We ran r2SCAN+U on ScGeMoO6 (space group P42nm) and found that its isochoric heat capacity (50 K) is 13.5 J/(mol K), its isochoric heat capacity (100 K) is 52.2 J/(mol K), its isochoric heat capacity (200 K) is 123.3 J/(mol K), its isochoric heat capacity (298 K) is 163.8 J/(mol K), its isochoric heat capacity (600 K) is 205.2 J/(mol K) and its isochoric heat capacity (1000 K) is 216.9 J/(mol K).
When ErScS3 (space group Pnma) is calculated with DFT (r2SCAN), the isochoric heat capacity (50 K) is 28.0 J/(mol K), the isochoric heat capacity (100 K) is 65.5 J/(mol K), the isochoric heat capacity (200 K) is 102.0 J/(mol K), the isochoric heat capacity (298 K) is 113.5 J/(mol K), the isochoric heat capacity (600 K) is 121.5 J/(mol K) and the isochoric heat capacity (1000 K) is 123.5 J/(mol K).
We ran DFT (r2SCAN) on CaPtAs (space group I41md) and found that its isochoric heat capacity (50 K) is 30.0 J/(mol K), its isochoric heat capacity (100 K) is 54.0 J/(mol K), its isochoric heat capacity (200 K) is 68.1 J/(mol K), its isochoric heat capacity (298 K) is 71.7 J/(mol K), its isochoric heat capacity (600 K) is 74.1 J/(mol K) and its isochoric heat capacity (1000 K) is 74.4 J/(mol K).
We ran r2SCAN+U+rVV10 on saltonseaite (K3NaMnCl6) and found that its isochoric heat capacity (50 K) is 100 J/(mol K), its isochoric heat capacity (100 K) is 197 J/(mol K), its isochoric heat capacity (200 K) is 251 J/(mol K), its isochoric heat capacity (298 K) is 263 J/(mol K), its isochoric heat capacity (600 K) is 272 J/(mol K) and its isochoric heat capacity (1000 K) is 273 J/(mol K).
We ran r2SCAN+rVV10 on AgAlP2S6 (space group C2) and found that its isochoric heat capacity (50 K) is 50 J/(mol K), its isochoric heat capacity (100 K) is 112 J/(mol K), its isochoric heat capacity (200 K) is 182 J/(mol K), its isochoric heat capacity (298 K) is 212 J/(mol K), its isochoric heat capacity (600 K) is 238 J/(mol K) and its isochoric heat capacity (1000 K) is 245 J/(mol K).
We ran DFT (r2SCAN) on Zr6Ni16Ge7 (zirconium nickel germanide) (space group Fm-3m) and found that its isochoric heat capacity (50 K) is 142 J/(mol K), its isochoric heat capacity (100 K) is 415 J/(mol K), its isochoric heat capacity (200 K) is 618 J/(mol K), its isochoric heat capacity (298 K) is 673 J/(mol K), its isochoric heat capacity (600 K) is 710 J/(mol K) and its isochoric heat capacity (1000 K) is 719 J/(mol K).
When Y2FeCrO6 (yttrium iron chromium oxide) (space group P21/c) is calculated with r2SCAN+U, the isochoric heat capacity (50 K) is 21 J/(mol K), the isochoric heat capacity (100 K) is 70 J/(mol K), the isochoric heat capacity (200 K) is 151 J/(mol K), the isochoric heat capacity (298 K) is 193 J/(mol K), the isochoric heat capacity (600 K) is 233 J/(mol K) and the isochoric heat capacity (1000 K) is 243 J/(mol K).
We ran r2SCAN+rVV10 on Pb15TiO17 (lead titanium oxide) (space group Pmm2) and found that its isochoric heat capacity (50 K) is 244 J/(mol K), its isochoric heat capacity (100 K) is 416 J/(mol K), its isochoric heat capacity (200 K) is 627 J/(mol K), its isochoric heat capacity (298 K) is 716 J/(mol K), its isochoric heat capacity (600 K) is 792 J/(mol K) and its isochoric heat capacity (1000 K) is 812 J/(mol K).
When SrCuBi (space group P63/mmc) is calculated with r2SCAN+rVV10, the isochoric heat capacity (50 K) is 39.9 J/(mol K), the isochoric heat capacity (100 K) is 61.8 J/(mol K), the isochoric heat capacity (200 K) is 71.1 J/(mol K), the isochoric heat capacity (298 K) is 73.2 J/(mol K), the isochoric heat capacity (600 K) is 74.4 J/(mol K) and the isochoric heat capacity (1000 K) is 74.7 J/(mol K).
We ran DFT (r2SCAN) on Cu3(AsO4)2 (space group P-1) and found that its isochoric heat capacity (50 K) is 42 J/(mol K), its isochoric heat capacity (100 K) is 105 J/(mol K), its isochoric heat capacity (200 K) is 191 J/(mol K), its isochoric heat capacity (298 K) is 239 J/(mol K), its isochoric heat capacity (600 K) is 295 J/(mol K) and its isochoric heat capacity (1000 K) is 313 J/(mol K).
We ran r2SCAN+rVV10 on SrBi2SnS6 (space group R3) and found that its isochoric heat capacity (50 K) is 85 J/(mol K), its isochoric heat capacity (100 K) is 160 J/(mol K), its isochoric heat capacity (200 K) is 218 J/(mol K), its isochoric heat capacity (298 K) is 234 J/(mol K), its isochoric heat capacity (600 K) is 245 J/(mol K) and its isochoric heat capacity (1000 K) is 248 J/(mol K).
When ludwigite-type Ni2GaO2(BO3) is calculated with r2SCAN+U, the isochoric heat capacity (50 K) is 12.6 J/(mol K), the isochoric heat capacity (100 K) is 51.3 J/(mol K), the isochoric heat capacity (200 K) is 117.0 J/(mol K), the isochoric heat capacity (298 K) is 153.9 J/(mol K), the isochoric heat capacity (600 K) is 198.0 J/(mol K) and the isochoric heat capacity (1000 K) is 214.2 J/(mol K).
When YInSe2 (yttrium indium selenide) (space group R3m) is calculated with r2SCAN+rVV10, the isochoric heat capacity (50 K) is 50.0 J/(mol K), the isochoric heat capacity (100 K) is 79.6 J/(mol K), the isochoric heat capacity (200 K) is 93.6 J/(mol K), the isochoric heat capacity (298 K) is 96.8 J/(mol K), the isochoric heat capacity (600 K) is 99.2 J/(mol K) and the isochoric heat capacity (1000 K) is 99.6 J/(mol K).
We ran r2SCAN+rVV10 on Ga4SnSb2Se (space group I-42m) and found that its isochoric heat capacity (50 K) is 73.6 J/(mol K), its isochoric heat capacity (100 K) is 137.6 J/(mol K), its isochoric heat capacity (200 K) is 179.2 J/(mol K), its isochoric heat capacity (298 K) is 189.6 J/(mol K), its isochoric heat capacity (600 K) is 196.8 J/(mol K) and its isochoric heat capacity (1000 K) is 198.4 J/(mol K).
We ran DFT (r2SCAN) on Na2TiO3 (sodium titanium oxide) (space group C2/c) and found that its isochoric heat capacity (50 K) is 13.2 J/(mol K), its isochoric heat capacity (100 K) is 47.4 J/(mol K), its isochoric heat capacity (200 K) is 94.2 J/(mol K), its isochoric heat capacity (298 K) is 117.0 J/(mol K), its isochoric heat capacity (600 K) is 139.8 J/(mol K) and its isochoric heat capacity (1000 K) is 145.8 J/(mol K). In the lab, Na2TiO3 (SOL-A) shows a heat capacity of 31.36 cal/(mol K) (298 K).
When Ba4MnSb3O12 (space group Im-3m) is calculated with r2SCAN+U, the isochoric heat capacity (50 K) is 90 J/(mol K), the isochoric heat capacity (100 K) is 220 J/(mol K), the isochoric heat capacity (200 K) is 368 J/(mol K), the isochoric heat capacity (298 K) is 428 J/(mol K), the isochoric heat capacity (600 K) is 478 J/(mol K) and the isochoric heat capacity (1000 K) is 492 J/(mol K).